First-principles data

| Compound | Symmetry | Case | Theory | Result | lab value |
|---|---|---|---|---|---|
| monoclinic CaHBO3 | P21 | - | r²SCAN, static, by perturbation theory | static powder d_eff 0.35 pm/V; maximum static SHG coefficient for parallel polarizations 0.58 pm/V | - |
| RbSi3As3 | Pmn21 | - | r2SCAN | density 3.50 g cm⁻³; E_coh per atom 3.65 eV per atom | - |
| cubic Tb2Pd6P | Fm-3m | - | r2SCAN | density 10.40 g cm⁻³; signed distance to the hull of all other phases (positive above) 54 meV atom⁻¹; density of states at the Fermi energy 0.36 per eV per atom | - |
| rhombohedral copper gallium diselenide | R-3m | - | vdW-DF-cx | formation energy -0.16 eV per atom | CuGaSe2 (I-42d): formation enthalpy -316.6 kJ/mol |
| cubic Be2N | Fm-3m | - | PBE | density 2.47 g cm⁻³; signed distance to the hull of all other phases (positive above) 1061 meV atom⁻¹; E_coh per atom 4.07 eV per atom; density of states at the Fermi energy 0.27 per eV per atom | - |
| C15 LaRh2 | - | - | r²SCAN, from the Fermi surface | direction-averaged plasma frequency 3.69 eV | - |
| RbNi(CN)2Br | I4/mmm | - | r2SCAN | formation energy -0.40 eV per atom | - |
| trigonal GaSbAl2N2As2 | P3m1 | superlattice with 2/2 periodicity | PBE | formation energy -0.02 eV per atom | - |
| LuCuSi | P-6m2 | - | r2SCAN | bulk modulus 91 GPa | - |
| ReZn | R-3m | - | r2SCAN | formation energy 0.24 eV per atom | - |
| tetragonal Ta2NbBi | P4/mmm | - | r²SCAN+rVV10 | density 12.65 g cm⁻³; signed distance to the hull of all other phases (positive above) 41 meV atom⁻¹; E_coh per atom 6.48 eV per atom; density of states at the Fermi energy 0.93 per eV per atom | - |
| trigonal AlBN2 | P3m1 | - | RPBE | hole effective mass m_h* harmonically averaged over directions 0.806 m₀ | - |